orthorhombic MnSeO4 [Cmcm, No. 63] / r2SCAN+U (remark: without LO-TO splitting) / ω_max(Γ) 932 cm^-1
InSb(110) [F-43m]/Si(110) [Fd-3m] stack / r2SCAN+rVV10 / ideal work of separation (W_sep) 1.65 J/m2 / shortest distance across the interface 2.53 Å / interfacial dipole -0.720 eV
monoclinic PbRbAsO4 [P21/m, No. 11] / r2SCAN shifted to the HSE06 gap / direct absorption edge (α = 1 μm⁻¹) 4.65 eV / calculated absorption onset relative to the band gap 0.00 eV / direct absorption edge (α = 10 μm⁻¹) 5.23 eV / α_direct at λ = 589 nm 0.00 per μm / maximum theoretical PV efficiency for a 0.5-micrometer-thick absorber (direct absorption only) 0.0 %
monoclinic Au4AgSc [C2/m, No. 12] / DFT (r2SCAN) / CIE L* 74 / a* value 5 / CIELAB b* 9 / CIELAB chroma 10
tetragonal AgCs5I4 [I4/mmm, No. 139] / r2SCAN+rVV10 / atomic volume 55.8 Å3/atom
AlSb(110) [F-43m]/NiF2(110) [P42/mnm] stack / r2SCAN+rVV10 / ideal work of separation (W_sep) 0.60 J/m2 / shortest distance across the interface 1.83 Å / interfacial dipole -0.51 eV
KLaSiSe4 [P21], at 300 K / r2SCAN+rVV10 / cubic anharmonic force as a percentage of the harmonic force at classical thermal displacements 19 / percentage share of four-phonon interactions in the scattering of heat-conducting phonons 10 / percent of lattice heat conduction due to interband phonon tunneling 21
orthorhombic AlBiBa2S5 [Pnma, No. 62] / r2SCAN+rVV10 / B0 36 GPa
interface between AgMg(110) and NiSi2(110) (fluorite type) / r2SCAN+rVV10 / separation work 1.95 J/m2 / W_adh (upper limit 2 × metal surface energy) 1.95 J/m2 / wetting angle θ 37 degrees / interfacial separation 2.23 Å
Ca2Pd3AgSn4 [P-4m2] / DFT (r2SCAN) (remark: metallic, and in good metals electrons carry most of the heat) / longitudinal acoustic velocity 3.70 km s⁻¹ / transverse acoustic velocity 1.39 km s⁻¹ / mean acoustic wave velocity 1.57 km s⁻¹ / Debye temperature 166 K / κ_min 0.45 W/(m K)
orthorhombic Ru6Ti5Sb [Immm, No. 71] / DFT (r2SCAN) / Sb 5p electron count per atom (filled states) 3.3 / Sb 5p-band center vs. EF (occupied states) -5.76 eV
Rb3ReO5 [P2/c] / r2SCAN0 / calculated bandgap 5.40 eV